Calculated properties

pyrite-type zinc diselenide (ZnSe2); r2SCAN+rVV10, harmonic, at constant volume; harmonic heat capacity C_V at 298 K (r2SCAN): 71.7 J/(mol K)
monoclinic Zr₄BN₂ (C2/m); r2SCAN, harmonic, at constant volume; harmonic heat capacity C_V at 298 K (r2SCAN): 140.7 J/(mol K)
Cu7Be6 (R-3m); r2SCAN, harmonic, at constant volume; harmonic heat capacity C_V at 298 K (r2SCAN): 261 J/(mol K)
hexagonal Sc₂SiBSe (P6̄m2); r2SCAN, harmonic, at constant volume; harmonic heat capacity C_V at 298 K (r2SCAN): 103.5 J/(mol K)
Li4ZnGa2 (R-3m); r2SCAN, harmonic, at constant volume; harmonic heat capacity C_V at 298 K (r2SCAN): 154.0 J/(mol K)
tetragonal palladium silver antimonide Pd₁₄AgSb (I4/mmm); r2SCAN, harmonic, at constant volume; harmonic heat capacity C_V at 298 K (r2SCAN): 384 J/(mol K)
tetragonal Zr₂RhAu₃ intermetallic (P4mm); r2SCAN, harmonic, at constant volume; harmonic heat capacity C_V at 298 K (r2SCAN): 145.2 J/(mol K)
monoclinic zirconium titanium nitride ZrTi₄N₆ (C2/m); r2SCAN, harmonic, at constant volume; harmonic heat capacity C_V at 298 K (r2SCAN): 204 J/(mol K)
Ta2CP (P63/mmc); r2SCAN, harmonic, at constant volume; harmonic heat capacity C_V at 298 K (r2SCAN): 80.8 J/(mol K)
K2ZrO3 (Cmc21); r2SCAN+rVV10, harmonic, at constant volume; harmonic heat capacity C_V at 298 K (r2SCAN): 125.4 J/(mol K)
tetragonal Ag₃SbO₄ (P4₁), element: Ag; r2SCAN, harmonic, at constant volume; harmonic heat capacity C_V at 298 K (r2SCAN): 166.4 J/(mol K)
trigonal FeCoAl intermetallic (P3m1); r2SCAN, harmonic, at constant volume; harmonic heat capacity C_V at 298 K (r2SCAN): 66.3 J/(mol K)
trigonal CuZr₂Hf₃ScTe₂ (P3₁21); r2SCAN+rVV10, harmonic, at constant volume; harmonic heat capacity C_V at 298 K (r2SCAN): 214.2 J/(mol K)
tetragonal TaNbNi₆ intermetallic (P4/mmm); r2SCAN, harmonic, at constant volume; harmonic heat capacity C_V at 298 K (r2SCAN): 185.6 J/(mol K)
orthorhombic magnesium hafnium nitride MgHf₃N (Cmcm); r2SCAN, harmonic, at constant volume; harmonic heat capacity C_V at 298 K (r2SCAN): 110.5 J/(mol K)
tetragonal Fr₆Te₂S (I4/mmm); r2SCAN+rVV10, harmonic, at constant volume; harmonic heat capacity C_V at 298 K (r2SCAN): 222.3 J/(mol K)